DFT results

At the DFT (r2SCAN) level, Au5 Sb1 [No. 123] shows a hull distance of 85 meV/atom, a cohesive energy of the solid of 3.21 eV per atom, a DOS(E_F) of 0.25 per eV per atom, a bare Sommerfeld coefficient of 3.54 mJ/(mol K²), a crystal density of 16.12 g/cm3 and a DFT+SOC formation energy of 0.078 eV per atom.
According to DFT (r2SCAN), Ag1 Ca1 Ga2 Mg1 [No. 119] has a hull distance of 100 meV/atom, a cohesive energy of the solid of 2.81 eV per atom, a DOS(E_F) of 0.50 per eV per atom, a bare Sommerfeld coefficient of 5.90 mJ/(mol K²) and a crystal density of 4.93 g/cm3.
According to DFT (r2SCAN), Er3 Ga8 Rh3 [No. 71] has a hull distance of 39 meV/atom, a DOS(E_F) of 0.51 per eV per atom, a bare Sommerfeld coefficient of 16.7 mJ/(mol K²) and a crystal density of 9.27 g/cm3.
At the PBEsol+DMFT level, a Ga2 Nb1 V2(001) slab [No. 12] (14.5 Å thick film) shows an electronic heat capacity coefficient of 16.615 mJ/(mol K²).
At the r2SCAN+rVV10 level, Nb1 S8 W3 [No. 25] shows a hull distance of 12 meV/atom, a cohesive energy of the solid of 5.70 eV per atom, a DOS(E_F) of 0.21 per eV per atom, a bare Sommerfeld coefficient of 5.9 mJ/(mol K²), a crystal density of 6.78 g/cm3 and a DFT+SOC formation energy of -0.965 eV per atom.
According to DFT (r2SCAN), Co6 Ge6 Tb1 [No. 191] has a hull distance of 85 meV/atom, a DOS(E_F) of 0.23 per eV per atom, a bare Sommerfeld coefficient of 7.2 mJ/(mol K²), a crystal density of 9.07 g/cm3 and a net magnetic moment excluding 4f moments of 0.00 μB per formula unit.
At the DFT (r2SCAN) level, As1 Cu1 Te1 [No. 62] shows an isochoric molar heat capacity at 50 K of 28.5 J/(mol K), an isochoric molar heat capacity at 100 K of 53.4 J/(mol K), an isochoric molar heat capacity at 200 K of 68.1 J/(mol K), an isochoric molar heat capacity at 298 K of 71.7 J/(mol K), an isochoric molar heat capacity at 600 K of 74.1 J/(mol K) and an isochoric molar heat capacity at 1000 K of 74.4 J/(mol K).
At the PET-OMAD-S (machine-learned potential) level, Pb1 Pd1 Ti6 [No. 200] shows a lowest zone-center optical phonon frequency (negative if imaginary) of 102.9 cm-1, a mean linear thermal expansivity at 300 K of 12.50 ppm/K, a Grüneisen constant γ at 300 K of 1.944, a C_P(T = 300 K) of 192.88 J/(mol K) and an absolute entropy at 298.15 K of 266.88 J/(mol K).
According to DFT (r2SCAN), Cu4 In1 Sc1 [No. 216] has an isochoric molar heat capacity at 50 K of 42.0 J/(mol K), an isochoric molar heat capacity at 100 K of 97.8 J/(mol K), an isochoric molar heat capacity at 200 K of 132.6 J/(mol K), an isochoric molar heat capacity at 298 K of 141.6 J/(mol K), an isochoric molar heat capacity at 600 K of 147.6 J/(mol K) and an isochoric molar heat capacity at 1000 K of 148.8 J/(mol K).
According to DFT (r2SCAN), Cr2 N1 [No. 14] has a hull distance of 144 meV/atom, a cohesive energy of the solid of 4.35 eV per atom, a DOS(E_F) of 0.16 per eV per atom, a bare Sommerfeld coefficient of 1.11 mJ/(mol K²) and a crystal density of 6.23 g/cm3. Measurements on Cr2 N1 (hexagonal, P-31m) find a cohesive energy of 4.78 eV per atom (atomization enthalpy at 298 K, thermochemical cycle) and a density of 6.51 g/cm³ (theoretical).
At the r2SCAN+U level, O9 Sc2 V4 [No. 13] shows a 50 K vibrational entropy of 6 J/(mol K), a 100 K vibrational entropy of 38 J/(mol K), a 200 K vibrational entropy of 140 J/(mol K), a 298 K vibrational entropy of 238 J/(mol K), a 600 K vibrational entropy of 464 J/(mol K) and a 1000 K vibrational entropy of 645 J/(mol K).
At the DFT (r2SCAN) level, Bi1 C2 Ge1 Hf4 [No. 187] shows a hull distance of 90 meV/atom, a cohesive energy of the solid of 6.61 eV per atom, a DOS(E_F) of 0.40 per eV per atom, a bare Sommerfeld coefficient of 7.44 mJ/(mol K²), a crystal density of 12.46 g/cm3 and a DFT+SOC formation energy of -0.748 eV per atom.